Calculated properties

Q: What does DFT (r2SCAN) give for TlVO$_{2}$(SO$_{4}$)·3H$_{2}$O (space group P2$_{1}$)?
A: The electrons per atom (filled shells, Tl 6s) is 1.9, the band centre from the valence band top (filled shells, Tl 6s) is -1.59 eV, the electrons per atom (filled shells, Tl 6p) is 0.4, the band centre from the valence band top (filled shells, Tl 6p) is -2.91 eV, the electrons per atom (filled shells, V 3d) is 2.9 and the band centre from the valence band top (filled shells, V 3d) is -2.96 eV.

Q: What does DFT (r2SCAN) give for AlAuNb$_{2}$ (space group I4/mmm)?
A: The density is 10.14 g/cm³, the mean distance to the nearest neighbour is 2.754 Å, the lattice constant a is 3.895 Å, the lattice constant c is 8.847 Å and the mean distance from the Nb site to its 12 nearest neighbours is 2.883 Å.